lithium bifluoride (LiHF₂) (No. 166)
functional: PBE
magnetic moment: 0.00 μ_B/atom